DFT results

crystal	space group	method	result
tetragonal NaCmNb₄O₁₂	No. 139	r²SCAN	total magnetic moment 0.00 μB per formula unit
tetragonal CeCm₄O₁₀	No. 139	r²SCAN	total magnetic moment 24 μB per formula unit; saturation magnetic polarisation Js 1.40 T; spin polarization P at the Fermi energy 100 %
rhombohedral CmHI₂	No. 160	r2SCAN+rVV10	total magnetic moment 0.00 μB per formula unit
ScCm2NbO7	Imma	r²SCAN	total magnetic moment 0.00 μB per formula unit
Cs4CmO4	C2/m	r2SCAN+rVV10	total magnetic moment 0.00 μB per formula unit
rhombohedral KCmS₂	No. 166	r2SCAN+rVV10	total magnetic moment 0.00 μB per formula unit
orthorhombic GaCmO₃	No. 62	r²SCAN	total magnetic moment 0.00 μB per formula unit
monoclinic Li₅CmO₅	No. 12	r²SCAN	total magnetic moment 5 μB per formula unit; saturation magnetic polarisation Js 0.49 T; spin polarization P at the Fermi energy 100 %